crystal; space group; system; functional; result; experimental value
potassium copper chloride KCuCl2; I-42m; -; r²SCAN; atomic volume 26.2 Å³/atom; -
lanthanum gold germanide LaAuGe; P63mc; -; r²SCAN; ΔEf -0.98 eV per atom; -
cesium dysprosium copper sulfide CsDy2Cu3S5; Cmcm; -; r²SCAN; ΔEf -1.46 eV per atom; -
rubidium protactinium selenide RbPaSe3; Pm-3m; -; r²SCAN; net spin moment 0.00 μB/atom; -
thorium silicide ThSi; Fm-3m; -; r²SCAN; ΔEf -0.71 eV per atom; ThSi (Pnma): formation enthalpy -126 kJ/mol (298 K)
Ba3P4O13; P1; -; DD-r2SCANH with spin-orbit coupling; DD-r2SCANH minimum direct gap minus fundamental gap 0.00 eV; -
Lu-Pd-In compound LuPdIn; P-62m; -; r²SCAN; atomic volume 20.7 Å³/atom; -
Li3TaSe4; P-43m; -; GGA-PBE; net spin moment 0.00 μB/atom; -
GeSi3; P3m1; -; WC; calculated band gap 0.29 eV; -
potassium gold iodide K2AuI; Fm-3m; -; r2SCAN+rVV10; calculated band gap 2.81 eV; -
Mg(OH)F; Pnma; -; r²SCAN; "crystallographic density Dx 2.79 g/cc; E_compound − E_competing phases -5 meV/atom; cohesion energy 4.56 eV per atom"; Mg(OH)F (phase not stated): density 2.743 g/cm³ (X-ray density, X-ray cell volume)
Mg2Si; Fm-3m; -1.5% biaxial strain in the (001) plane; SevenNet-l3i5 (machine-learned potential); lowest ω_opt(Γ) (< 0 if imaginary) 194.1 cm-1; -